Simulation summary

La5Ni2 [C2/c] by r2SCAN -> total spin moment 0.00 μB/formula unit